Computed values

La4Ag2N [#11]
functional: r2SCAN meta-GGA
volume: 30.3 Å³/atom

Zr2Al4C5 [R-3m]
functional: r2SCAN meta-GGA
colour CIELAB (L*): 66
colour CIELAB (a*): 9
colour CIELAB (b*): 18
colour CIELAB (C*): 21

Cs3Bi2Br9 [P-3m1]
functional: r²SCAN+rVV10
remark: has imaginary modes
most imaginary phonon frequency: -11 cm-1
highest phonon frequency: 195 cm-1

Ti2RuNi2Ga5 [#123]
functional: PET-OMat-S (machine-learned potential)
remark: without LO-TO splitting
top optical phonon: 247 cm-1